C4H4N8 (P21/c)
functional: r²SCAN+D4
cell volume V (32 atoms): 326.6 Å³
volume per atom: 10.21 Å³

luzonite Ga3AlAs4
functional: PBEsol
unit-cell volume (8 atoms): 184.1 Å³

intermetallic NaLaAuBi (F-43m)
functional: SCAN
volume of the unit cell (16 atoms): 435.1 Å³

Ti3TaNb2Mo3Al3 (Cmm2)
functional: PET-OMAD-S (machine-learned potential)
cell volume: 385.4 Å³
number of atoms in the cell: 24
volume per atom: 16.06 Å³

iron zirconium oxide (Fe4ZrO8) (C2)
functional: r²SCAN
unit-cell volume (Z = 2): 292.8 Å³
volume per atom: 11.26 Å³

Ti2BiNCl2 (P2/m)
functional: optB86b-vdW
cell volume V: 240.5 Å³
number of atoms in the cell: 12

Au (I4/mmm)
functional: LDA
cell volume: 33.37 Å³
number of atoms in the cell: 2

NaCl-type KH
functional: MS2
unit cell volume: 178.3 Å³
number of atoms in the cell: 8

Hf6Ga12ScLa6Ca6SbO48 (R-3)
functional: r²SCANh
unit cell volume (hexagonal axes): 3142 Å³
number of atoms in the cell: 240

rubidium sodium iron oxide (RbNaFeO2) (C2/c)
functional: PBE+U
cell volume V: 335.4 Å³
number of formula units Z: 4
volume per atom: 16.77 Å³

sodium scandium nitride (NaSc5N5) (P4/mmm)
functional: r²SCAN
volume of the conventional unit cell (Z = 1): 141.8 Å³
volume per atom: 12.89 Å³

calcium indium iodide (CaIn2I8) (C2/m)
functional: r²SCAN+rVV10
unit cell volume (Z = 2): 951.1 Å³

Cu2GeSe3 (P1)
functional: r²SCAN
unit cell volume (18 atoms): 390.6 Å³

rubidium manganese fluoride (RbMnF4) (P-1)
functional: r²SCAN+U+rVV10
cell volume: 86.70 Å³
number of formula units Z: 1
volume per atom: 14.45 Å³

barium copper bromide (BaCuBr3) (Cc)
functional: r²SCAN+rVV10
cell volume V: 594.0 Å³
number of formula units Z: 4

TaSbO5 (Cc)
functional: r²SCAN
volume of the conventional unit cell (28 atoms): 329.8 Å³
volume per atom: 11.78 Å³

lithium cadmium titanium oxide (Li2CdTiO4) (I-42m)
functional: r²SCAN
volume of the conventional unit cell: 189.6 Å³
number of formula units Z: 2
volume per atom: 11.85 Å³

gold silver germanide (Au5Ag4Ge) (P4/mmm)
functional: r²SCAN
volume of the unit cell (10 atoms): 175.4 Å³
volume per atom: 17.54 Å³

Y2O5C (Cm)
functional: r²SCAN
volume of the conventional unit cell (Z = 2): 192.8 Å³

laitakarite (Bi4Se3) (R-3m)
functional: GFN1-xTB (tight binding)
cell volume V (hexagonal axes): 576.6 Å³
number of formula units Z: 3

magnesium zirconium titanium oxide (Mg4ZrTiO8) (C2/m)
functional: rigid-ion Morse (force field)
volume of the unit cell: 322.7 Å³
number of formula units Z: 2
volume per atom: 11.52 Å³

SnHf2GeO8 (C222)
functional: r²SCAN
unit cell volume: 312.6 Å³
number of formula units Z: 2

quartz-type GeO2
functional: rev-vdW-DF2
volume of the unit cell (Z = 3): 121.6 Å³

strontium magnesium iridium oxide (Sr24MgIr7O48) (P-1)
functional: HSE06
unit cell volume (80 atoms): 1135 Å³

zirconium gold aluminum silicide (Zr3AuAl3Si2) (P-62m)
functional: LDA
cell volume (Z = 1): 150.8 Å³

sodium scandium silver chloride (NaScAg2Cl6) (R3)
functional: LDA
unit cell volume (hexagonal axes, Z = 3): 664.3 Å³

Al4MgSiAs6 (P-421m)
functional: r²SCAN
unit cell volume: 551.5 Å³
number of formula units Z: 2

holmium beryllium boride (HoBeB4) (Cmmm)
functional: r²SCAN
volume of the unit cell: 223.9 Å³
number of atoms in the cell: 24

hexagonal close-packed Ti
functional: PBE
conventional cell volume: 34.69 Å³
number of atoms in the cell: 2
volume per atom: 17.34 Å³

scheelite-type BiLiF4
functional: r²SCAN+U
conventional cell volume: 311.5 Å³
number of formula units Z: 4
volume per atom: 12.98 Å³

Ce2SbH3 (P-3m1)
functional: r²SCAN
unit cell volume (Z = 1): 106.3 Å³
volume per atom: 17.71 Å³

intermetallic TiAl (P-3m1)
functional: EAM (force field)
remark: doubtful: it relaxed to a cell whose proportions differ from the given one's by over 8%
unit-cell volume: 70.64 Å³
number of formula units Z: 2